Computed values

Formula	Symmetry	Functional	Result
Sr<sub>3</sub>Ga<sub>2</sub>N<sub>4</sub>	Pnna	r²SCAN	average Bader volume of Sr 17.9 Å³; average Bader volume of Ga 10.4 Å³; average Bader volume of N 17.7 Å³
Y<sub>2</sub>MgZn<sub>2</sub>	Cmmm	r²SCAN	absorption cross section per unit volume of a small sphere in water from 400 to 700 nm 26 μm²/μm³; absorption cross section per unit volume of a small sphere in water from 700 to 1350 nm 7.1 μm²/μm³